DFT results

According to r2SCAN+rVV10, trigonal strontium disilicide (P-3m1) has a unit cell volume (Z = 1) of 69.72 Å³ and a volume per atom of 23.24 Å³.

According to r2SCAN+rVV10, orthorhombic MgCdSe2 (Pmn2_1) has a unit-cell volume (8 atoms) of 217.4 Å³ and a volume per atom of 27.17 Å³.

According to DFT (r2SCAN), GaI (Fm-3m) has a cell volume (Z = 4) of 284.6 Å³.

At the DFT (LDA) level, tetragonal Sc2AsPO8 (I-4m2) shows a unit cell volume of 256.7 Å³, a number of formula units Z of 2 and a volume per atom of 10.69 Å³.

At the MACE-MPA-0 (machine-learned potential) level, tetragonal Ti5N4 (I4/m) shows a unit cell volume (18 atoms) of 193.3 Å³.

At the DFT (PBE) level, InB3Sb4 (R3m) shows a cell volume V (hexagonal axes, 24 atoms) of 535.1 Å³.

At the PET-OMAD-S (machine-learned potential) level, Mg2Ru2P (P4/mbm) shows a volume of the unit cell of 155.7 Å³ and a number of formula units Z of 2.

According to vdW-DF3-opt1, cubic WTlCl6 (F-43m) has a unit cell volume (32 atoms) of 876.2 Å³.

At the DFT (PBEsol) level, trigonal CoAgAl3 (P3m1) shows a unit cell volume of 75.56 Å³ and a number of atoms in the cell of 5.

According to DFT (PBEsol), trigonal Ba3NbFe2S9 (P-3m1) has a unit-cell volume (15 atoms) of 310.6 Å³ and a volume per atom of 20.71 Å³.

At the HISS+SOC level, triclinic Cu2Hg2Ga2TeS5 (P1) shows a unit cell volume of 263.4 Å³ and a number of formula units Z of 1.

According to DFT (PBE), NbSiAs (P4/nmm) has a unit cell volume of 98.06 Å³ and a number of atoms in the cell of 6.

According to r2SCAN+rVV10, monoclinic Sc7In3S12 (C2/m) has a unit cell volume of 952.2 Å³, a number of formula units Z of 2 and a volume per atom of 21.64 Å³.

At the PET-OMAD-S (machine-learned potential) level, orthorhombic In3Ga2AlP6 (C222) shows a conventional cell volume (24 atoms) of 544.9 Å³ and a volume per atom of 22.70 Å³.

At the HSEsol level, orthorhombic PbMg2O4 (Imma) shows a cell volume V (Z = 8) of 655.8 Å³ and a volume per atom of 11.71 Å³.

According to DFT (PBEsol), Ta2WMo5 (Fmmm) has a conventional cell volume of 507.8 Å³, a number of atoms in the cell of 32 and a volume per atom of 15.87 Å³.

At the DFT (PBEsol) level, wurtzite aluminum phosphide shows a unit cell volume (Z = 2) of 81.87 Å³ and a volume per atom of 20.47 Å³.

According to r2SCAN+rVV10, monoclinic ZnZrTe3 (Pm) has a unit cell volume (Z = 16) of 2364 Å³.

According to DFT (r2SCAN), orthorhombic CsRb3AgSb (Cmcm) has a volume of the unit cell of 1062 Å³ and a number of atoms in the cell of 24.

According to EAM (force field), triclinic MoFe2Co2 (P-1) has a unit cell volume of 61.24 Å³ and a number of formula units Z of 1.

At the DFT (r2SCAN) level, HfTa23C12 (P3m1) shows a volume of the conventional unit cell of 500.0 Å³ and a number of atoms in the cell of 36.

At the DFT (LDA) level, L12 ScPt3 shows a conventional cell volume (4 atoms) of 60.25 Å³ and a volume per atom of 15.06 Å³.

According to r2SCAN+rVV10, Bi4GaB11S24 (P1) has a unit cell volume of 886.0 Å³ and a number of atoms in the cell of 40.

According to GFN1-xTB (tight binding), rhombohedral In5P4As (R-3m) has a volume of the unit cell (hexagonal axes) of 596.0 Å³ and a number of atoms in the cell of 30.

At the PET-MAD-S 1.6 (machine-learned potential) level, orthorhombic indium oxide (Fdd2) shows a volume of the unit cell of 488.5 Å³ and a number of atoms in the cell of 40.

According to hybrid DFT (HSE06), tetragonal Mg2Y2Au2AgZn (P-4m2) has a cell volume of 165.2 Å³ and a number of formula units Z of 1.

According to DFT (r2SCAN), cubic DyGa3 (Pm-3m) has a unit cell volume of 75.76 Å³ and a number of formula units Z of 1.

At the SevenNet-0 (machine-learned potential) level, tetragonal YPd5Al2 (I4/mmm) shows a volume of the conventional unit cell of 258.6 Å³ and a number of atoms in the cell of 16.

At the PET-MAD-S 1.6 (machine-learned potential) level, rhombohedral Sn2CGe (R3m) shows a unit cell volume (hexagonal axes, Z = 3) of 262.8 Å³.

At the r2SCAN+U level, triclinic Ti16V7SiO40 (P-1) shows a volume of the conventional unit cell (Z = 1) of 677.8 Å³.

At the DFT (r2SCAN) level, monoclinic La3RuAg2 (P2/m) shows a cell volume V of 310.1 Å³, a number of atoms in the cell of 12 and a volume per atom of 25.84 Å³.

According to DFT (r2SCAN), monoclinic zirconium germanate (C2/m) has a unit cell volume of 312.0 Å³ and a number of formula units Z of 4.